DFT results

When lead fluoride sulfate (Pb2(SO4)F2) (space group C2/c, No. 15) is calculated with r2SCAN meta-GGA, the lattice vibrational entropy at 50 K is 41.4 J/(mol K), the lattice vibrational entropy at 100 K is 101.7 J/(mol K), the lattice vibrational entropy at 200 K is 191.7 J/(mol K), the lattice vibrational entropy at 298 K is 256.5 J/(mol K), the lattice vibrational entropy at 600 K is 388.8 J/(mol K) and the lattice vibrational entropy at 1000 K is 496.8 J/(mol K).
When Pd4CaAs2 (space group P4_2/mnm, No. 136) is calculated with r2SCAN meta-GGA, the energy above hull (E_hull) is 0.0 meV atom⁻¹, the cohesive energy E_c is 4.16 eV atom⁻¹, the DOS at the Fermi level is 0.47 per eV per atom, the unrenormalised electronic heat capacity coefficient is 7.77 mJ/(mol K²) and the mass per unit volume is 8.43 g cm⁻³.
We ran PET-OMAD-S (machine-learned potential) on HgCu2SiSe4 (space group I-42m, No. 121) and found that its lowest zone-center optical phonon frequency (negative if imaginary) is 33.74 cm-1, its mean linear thermal expansivity at room temperature is 6.833 ×10⁻⁶ K⁻¹, its macroscopic Grüneisen parameter at room temperature is 0.773, its heat capacity C_p at room temperature is 188.16 J/(mol K) and its entropy at 298.15 K is 310.16 J/(mol K).
When non-crystalline Fe-P-Co (23 at.% P and 17 at.% Co, balance Fe) is calculated with r2SCAN meta-GGA (remark: a learned potential made the glass), the phonon entropy at room temperature is 3.36 k_B per atom and the zero-point energy per atom is 40.7 meV atom⁻¹.